1. RaTeI in P4bm, No. 100, gap: own, wavelength: 589, thickness: 500: r2SCAN with independent particles and r2SCAN's gap variation of the optical absorption onset with polarisation 1.69 eV, linear absorption coefficient at a wavelength of 589 nm 14.01 per μm, theoretical maximum solar cell efficiency for a film 500 nm thick 31.2 %, electronic contribution to the relative permittivity at the independent-particle level 7.57
2. Ca(BH4)2 in I-42d: DFT-HSE06 calculated Eg (direct) 7.63 eV, ρ_calc 0.66 g/cm³, signed distance to the hull of all other phases (positive above) 20 meV per atom; vs experimental value: Ca(BH4)2 (phase not stated): density 1.069 g/cm³
3. Al6Li5H4 in R-3m, No. 166: DFT-r2SCAN formation enthalpy -0.24 eV/atom
4. CdNiCa2 in Cmcm, No. 63: DFT-r2SCAN ⟨ε2^inter⟩ (λ = 800–2500 nm) 30.9, volume-normalized absorption cross-section of a small spherical particle in water, averaged over λ = 700–1350 nm 7.4 μm² per μm³, volume-normalized absorption cross-section of a small spherical particle in water, averaged over λ = 400–700 nm 27.5 μm² per μm³